crystal, symmetry, functional, energy above the convex hull [meV/atom], total density of states (TDOS) at EF [per eV per atom], Sommerfeld parameter γ from the bare DOS at EF [mJ/(mol K²)], ρ_calc [g cm⁻³]
Nd3Cu4Ge4, Immm, DFT (r2SCAN), 15, 0.21, 5.5, 7.86